Computed values

compound	space group	functional	result
Mg$_4$N$_4$V	P-43m, No. 215	PBEsol	cell volume V 109.0 Å³; number of formula units Z 1; volume per atom 12.11 Å³
AlAs$_2$Bi$_2$In$_3$	Cm, No. 8	PBE	unit cell volume 520.6 Å³; number of atoms in the cell 16
Cr$_3$CsOS$_4$	C2/m, No. 12	r2SCAN	unit cell volume (Z = 2) 379.3 Å³; volume per atom 21.07 Å³
cobalt(IV) oxide (CoO$_2$)	Pa-3, No. 205	r2SCAN+U	cell volume 113.5 Å³; number of atoms in the cell 12